Calculated properties

r²SCAN gives Y3CBi in Cmcm, no. 63 a mean Bader charge on yttrium atoms of 1.45 e, a mean Bader charge on carbon atoms of -2.42 e and a mean Bader charge on bismuth atoms of -1.93 e.

r²SCAN predicts that intermetallic CaAgSn2 in I4/mmm, no. 139 has an electronic density of states N(EF) with SO coupling of 0.26 per eV per atom.